r2SCAN run on tetragonal Ni5AuZn4 (P4/mmm) finished: resistivity times mean free path along worst axis = 13.8 ×10⁻¹⁶ Ω m²
r²SCAN+U run on tetragonal BiMnRuO6 (P42nm) finished: net magnetic moment = 0.22 μB/atom
r²SCAN+U run on rhombohedral AcMo3(BO3)4 (R32) finished: electron density of states mass = 12 m_e, effective density of conduction states at 300 K = 9.9e+20 per cm³, distance to the next conduction band of its spin = 0.04 eV, hole mass = 12 m_e, hole density of states mass = 8.8 m_e, effective density of valence states at 300 K = 6.6e+20 per cm³
PET-OMat-S+D3(BJ) (machine-learned potential) run on orthorhombic ZnSiPBi (I212121) finished: lowest optical phonon at the zone centre (negative if imaginary) = 48.01 cm⁻¹
r2SCAN run on orthorhombic Sc2Cu3Ga4 (Cmce) finished: width of hyperbolic range = 0.00 eV, mean interband ε2 from 800 to 2500 nm = 48
r2SCAN run on trigonal RbHgIrF6 (P312) finished: field gradient Vzz (Rb) = -2.38 ×10²¹ V/m², field gradient's asymmetry (Rb) = 0.00, quadrupole coupling size (Rb) = 7.68 MHz, highest NQR line (Rb) = 3.84 MHz, field gradient Vzz (F) = 13.1 ×10²¹ V/m², field gradient's asymmetry (F) = 0.75
PBEsol run on trigonal CsPbBiF6 (P312) finished: shear modulus (Hill average) = 6.35 GPa, Young's modulus (Hill average) = 17.12 GPa, elastic constant C11 = 41.02 GPa, elastic constant C12 = 29.86 GPa, elastic constant C13 = 13.15 GPa
r2SCAN run on rhombohedral Y8GeAs4S3 (R-3m) finished: quadrupole coupling size (S) = 2.25 MHz, highest NQR line (S) = 1.13 MHz
r²SCAN with spin–orbit coupling run on Cr3Ni12Zn (P4/mmm) finished: spin magnetisation = 0.33 T
r2SCAN run on hexagonal Ce3AlCrS7 (P63) finished: states at the Fermi level = 0.10 per eV per atom
r²SCAN+U run on monoclinic AgCrO2 (P2/c), 300 K finished: lattice thermal conductivity (a) = 42 W/(m K), lattice thermal conductivity (b) = 41 W/(m K), lattice thermal conductivity (c) = 41 W/(m K)
HSE06 run on hexagonal YNb3S6 (P63/mcm) finished: computed least direct gap = 1.43 eV, computed band gap with spin-orbit coupling = 0.85 eV
r²SCAN+U run on beta-NiC2O4 finished: mean on site force constant (Ni) = 198 N/m, mean on site force constant (C) = 891 N/m, mean on site force constant (O) = 448 N/m
r²SCAN+U+rVV10 run on Tl2Fe2Cl7 (Cm) finished: elastic constant (C46) = 2.2 GPa
PBEsol run on Ti2NbAlC2 (P3m1) finished: lowest optical phonon at the zone centre (negative if imaginary) = 72.18 cm⁻¹, resistivity from phonons at 300 K (in the basal plane) = 24.23 μΩ cm, resistivity from phonons at 300 K (along c) = 104.0 μΩ cm, electron-phonon coupling constant λ = 0.136, electrons' mean free path at 300 K = 11.57 nm
r2SCAN run on LaTiAsO (P4/nmm) finished: states at the Fermi level = 0.54 per eV per atom